DFT results

* erbium orthoborate (ErBO3) (C2/c): AMSET (on r2SCAN's bands) electron mobility μ_n in the solar cell 9.3 cm² V⁻¹ s⁻¹, hole mobility (μ_h) of the cell's absorber 4.4 cm² V⁻¹ s⁻¹